Computed values

Within PBEsol+SOC, Pt2SnSi2 (P63/mmc) is found to have a phonon energy at which the cumulative resistivity at 77 K reaches 50% of its total of 9.5 meV.
Within r²SCAN, Ba2Pd(PO4)2 (C2/m, #12) is found to have an electron effective mass along [010] of 0.84 m_0.
Within HSE, BaSrTiS4 (P21/m) is found to have a cell parameter a of 6.880 Å, a b of 6.795 Å, a c-axis length of 8.638 Å, a density ρ of 3.472 g/cm^3, an avg. NN distance r_NN of 2.481 Å and a conventional unit cell angle β of 108.2 °.
In vacancy in Na3Tm2InSe6 (C2/m) was studied in r²SCAN+rVV10 with HSE06 band edges (remark: further charges may be stable), where its free-to-bound emission linewidth at 300 K (electron capture in charge state -2) equals 0.35 eV.
Within HSE06+SOC, CB electrons in MoSi2-type OsAl2 is found to have a thermoelectric power at 600 K and a carrier density of 1e+18 cm⁻³ of -691 μV/K, a thermoelectric power at 600 K and a carrier density of 1e+19 cm⁻³ of -494 μV/K, a thermoelectric power at 600 K and a carrier density of 1e+20 cm⁻³ of -302 μV/K and a thermoelectric power at 600 K and a carrier density of 1e+21 cm⁻³ of -141 μV/K.
Within r²SCAN, CmIn (P4/mmm, #123) is found to have a mean net atomic charge of curium from Bader analysis of 0.93 e and an average In Bader charge of -0.93 e.
A neutral Al monovacancy (V(Al)) in WAl4 (Cm, #8) (4b site (0.47, 0.25, 0.92), under Al-rich conditions) was studied in r²SCAN, where its ΔE_f equals 1.8 eV.
Ba6W2ON6 (R-3, #148) was studied in r²SCAN, where its shear modulus equals 25.3 GPa, its elastic modulus equals 65.8 GPa, its Poisson ratio (ν) equals 0.30, its density ρ equals 6.38 g/cm^3, its bulk modulus B equals 53.4 GPa and its universal anisotropy index A^U equals 0.69.
MgMn2Au4Al (P4/mmm, #123) was studied in r²SCAN, where its density of states at the Fermi level with spin-orbit coupling equals 0.29 per eV per atom.
CdPb2S3 (Immm) (-0.8% biaxial strain in the (001) plane) was studied in r²SCAN, where its mean high-frequency relative permittivity equals 11.62 and its n_avg (long-wavelength limit, mean over directions) equals 3.408.
A Pb-on-Bi substitution (Pb(Bi)) in Bi2O3 (P2_1/c, #14) (Wyckoff position 4e at (0.21, 0.59, 0.07)) was studied in DD-RSH-CAM (remark: further charges may be stable), where its (-/+) defect level above the top of the valence band equals 1.03 eV and its (-/+) defect level below the bottom of the conduction band equals 2.87 eV.
SiO2 (Cm) was studied in r²SCAN, where its formation energy relative to the convex hull equals 21 meV per atom, its cohesive energy equals 6.45 eV per atom and its density ρ equals 1.77 g/cm^3. When SiO2 (hexagonal) is measured, the density is 2650 kg/m³, or 2.65 g/cm³ (298 K). When SiO2 (quartz, P3121) is measured, the cohesive energy is 446 kcal/mol (298 K).